DFT results

1. LiTl2CrCl6 (P-3m1, #164): r2SCAN+U+rVV10 formation energy -1.48 eV/atom
2. CsOH·3H2O (P21/c): r2SCAN+rVV10 mean phonon frequency (Cs) 50 cm-1, mean phonon frequency (O) 348 cm-1, mean phonon frequency (H) 1674 cm-1
3. InGa5P6 (P3m1, #156): MACE-MPA-0+D3(BJ) (machine-learned potential) lowest optical phonon at the zone centre (negative if imaginary) 41.00 cm⁻¹
4. CsRb2AlBi2 (Ibam, #72): r2SCAN+rVV10 calculated band gap 0.35 eV